When the Br_i defect in scheelite-type YVO4 is calculated with r2SCAN, the effective volume of one added bromine atom is 21.6 Å^3 and the change in total cell magnetisation on addition of one bromine atom is 1 Bohr magnetons.